Calculated properties

tetragonal CoMnP₂Th [I4/mmm] was studied in DFT (r2SCAN), where its unit cell volume equals 320.0 Å³ and its number of atoms in the cell equals 20.
SrMgUO5 [C2/c] was studied in DFT (r2SCAN), where its unit cell volume (Z = 4) equals 499.2 Å³ and its volume per atom equals 15.60 Å³.
trigonal Bi₂Li₄NaPt₂ [P3m1] was studied in DFT (r2SCAN), where its unit cell volume (9 atoms) equals 161.8 Å³.
Within DFT (r2SCAN), orthorhombic Al₆Cd₂W₃Zn [Fmmm] is found to have a unit cell volume (Z = 4) of 753.4 Å³.
Within DFT (r2SCAN), orthorhombic AsPdSr₂ [Pmmn] is found to have a unit cell volume (8 atoms) of 225.4 Å³.
trigonal P₂Pd₃S₈ [P3̄m1] was studied in revTPSS, where its unit cell volume (Z = 1) equals 309.9 Å³.
Within PET-OMat-S+D3(BJ) (machine-learned potential), orthorhombic Al₃AsInP₃ [Pmm2] is found to have a unit cell volume of 176.5 Å³, a number of formula units Z of 1 and a volume per atom of 22.06 Å³.
Within HISS, InB2P2Sb [P3m1] is found to have a unit cell volume of 107.2 Å³, a number of formula units Z of 1 and a volume per atom of 17.86 Å³.
Cu3Au-type Cu₃Pd was studied in rev-vdW-DF2, where its unit cell volume equals 50.48 Å³ and its number of formula units Z equals 1.
Li2HgSiSe4 [I-42m] was studied in r2SCAN+rVV10, where its unit cell volume (16 atoms) equals 377.3 Å³.
La2ZrScBiSb [Imm2] was studied in SG4, where its unit cell volume equals 336.3 Å³ and its number of formula units Z equals 2.
Within hybrid DFT (HSE06), cubic PtSn [Pm3̄m] is found to have a unit cell volume (2 atoms) of 37.10 Å³.